Computed values

trigonal Sn₂PbS₃ [P3̄m1]; PET-MAD-S 1.6 (machine-learned potential); conventional cell volume 152.8 Å³; number of formula units Z 1; volume per atom 25.46 Å³
orthorhombic HfW₂RuO₈ [Cmm2]; r2SCAN+rVV10; volume of the conventional unit cell (Z = 2) 272.1 Å³
tetragonal YZr₂Rh₂ [I4/mmm]; r2SCAN meta-GGA; unit cell volume 218.6 Å³; number of formula units Z 2
MgFeVMo3O14 [P1]; r2SCAN+U; conventional cell volume 290.8 Å³; number of formula units Z 1
Ti4CoAg3 [P4/mmm]; HSE12; volume of the conventional unit cell 132.0 Å³; number of formula units Z 1
A15 V₃Sn; r2SCAN meta-GGA; unit-cell volume (Z = 2) 120.2 Å³; volume per atom 15.02 Å³
hexagonal Zr₃Ti₃CoSe₂ [P6̄2m]; r2SCAN meta-GGA; unit cell volume 155.5 Å³; number of atoms in the cell 9
tetragonal Pt₄AuZn [P4/mmm]; r2SCAN meta-GGA; conventional cell volume (Z = 1) 91.56 Å³; volume per atom 15.26 Å³
Fr2RbAmCl6 [Fm-3m]; r2SCAN+rVV10; volume of the conventional unit cell (Z = 4) 1509 Å³; volume per atom 37.72 Å³
tetragonal RbKBrI [P4/mmm]; GGA-PBEsol; cell volume V 168.3 Å³; number of atoms in the cell 4
trigonal Cd₃ZnSSe₃ [P3m1]; PET-MAD-S 1.6 (machine-learned potential); unit cell volume 211.2 Å³; number of formula units Z 1; volume per atom 26.40 Å³
rhombohedral MgPdO₃ [R3̄]; r2SCAN meta-GGA; cell volume V (hexagonal axes, Z = 6) 315.0 Å³